Calculated properties

formula & symmetry & method & result \\
\hline
orthorhombic WTe$_2$ & - & HSEsol & unit cell volume (Z = 4) 314.2 Å³ \\
RuNb & P4/nmm & r2SCAN & unit cell volume 63.95 Å³; number of atoms in the cell 4 \\
Nb$_2$NaKO$_6$ & R3 & r2SCAN & unit cell volume (hexagonal axes, 30 atoms) 380.7 Å³ \\
HfNbO4 & Pc & MACE-MPA-0 (machine-learned potential) & unit cell volume 132.6 Å³; number of atoms in the cell 12 \\
Ga$_5$CuIr$_6$ & Cmmm & r2SCAN & unit cell volume 327.1 Å³; number of formula units Z 2 \\
InGeSe$_3$ & P-31m & r2SCAN+rVV10 & unit cell volume 256.1 Å³; number of atoms in the cell 10 \\
LiNi4Sb & F-43m & r2SCAN+rVV10 & unit cell volume (24 atoms) 300.0 Å³ \\
Sc$_2$SiSe & R-3m & HSE12 & unit cell volume (hexagonal axes) 246.8 Å³; number of atoms in the cell 12 \\
Ir$_6$CrW & P4/mmm & r2SCAN & unit cell volume (8 atoms) 113.5 Å³; volume per atom 14.19 Å³ \\
MgTe & P4$_2$/mnm & r2SCAN & unit cell volume (8 atoms) 281.8 Å³ \\
NaBiZr2O6 & P4mm & PBEsol & unit cell volume 142.2 Å³; number of formula units Z 1 \\
Rb2Au6Pb & P-3m1 & r2SCAN & unit cell volume (Z = 1) 221.8 Å³ \\
CuCaO$_2$ & Cmmm & SevenNet-l3i5 (machine-learned potential) & unit cell volume (Z = 4) 193.4 Å³ \\
Zn2Ga2N2SO & Pm & r2SCAN & unit cell volume (8 atoms) 107.3 Å³; volume per atom 13.42 Å³ \\
ordered MoS$_{1.5}$Se$_{0.5}$ & P2$_1$/m & PET-OMat-S+D3(BJ) (machine-learned potential) & unit cell volume 216.9 Å³; number of atoms in the cell 12 \\
ZnMgCd$_2$Te$_4$ & I-4 & revPBE+D3(BJ) & unit cell volume (16 atoms) 515.2 Å³; volume per atom 32.20 Å³ \\
Ba$_6$P$_2$N & P2$_1$/c & r2SCAN+rVV10 & unit cell volume (Z = 2) 635.4 Å³ \\
HfCdN$_2$ & R-3m & HSE06 & unit cell volume (hexagonal axes, Z = 3) 151.6 Å³ \\
Pt$_6$Ni$_2$CoTi$_3$ & P4/mmm & r2SCAN & unit cell volume (Z = 1) 167.3 Å³ \\
BiRb$_2$CsO$_4$ & I-42m & HSE06 & unit cell volume (Z = 2) 406.9 Å³; volume per atom 25.43 Å³ \\
VCu$_3$Se$_4$ & I-43m & PET-MAD-S 1.6 (machine-learned potential) & unit cell volume (Z = 2) 292.7 Å³ \\
SnTe$_3$ & P4/mmm & r2SCAN+rVV10 & unit cell volume (4 atoms) 127.2 Å³ \\
Na6BaO4 & P42/nmc & r2SCAN & unit cell volume (Z = 2) 361.2 Å³; volume per atom 16.42 Å³ \\
Nb$_6$Ta$_2$Ti & P-31m & SevenNet-0 (machine-learned potential) & unit cell volume (9 atoms) 163.4 Å³; volume per atom 18.16 Å³ \\
LiMnN2 & I-42d & r2SCAN & unit cell volume 170.4 Å³; number of atoms in the cell 16 \\
ordered Zr$_{0.5}$Ti$_{0.5}$O$_2$ & I-4m2 & r2SCAN & unit cell volume (12 atoms) 154.9 Å³ \\
Ca2AuCu & P4/mmm & rev-vdW-DF2 & unit cell volume (Z = 1) 91.17 Å³ \\
In$_9$Au$_3$SrBa$_2$ & Fmm2 & PBEsol & unit cell volume (60 atoms) 1597 Å³; volume per atom 26.61 Å³ \\
Mo$_2$TiSi$_2$Ge$_4$ & C2 & HSE06 & unit cell volume (18 atoms) 260.9 Å³ \\
AlAu$_2$ThSi & P4/nmm & r2SCAN & unit cell volume (Z = 2) 196.4 Å³; volume per atom 19.64 Å³ \\
PtPdMg$_2$Sr$_2$Si$_4$ & C222 & LDA & unit cell volume 375.3 Å³; number of atoms in the cell 20 \\
PdTe$_2$ & P-3m1 & HSE06+D3 & unit cell volume 68.13 Å³; number of atoms in the cell 3; volume per atom 22.71 Å³ \\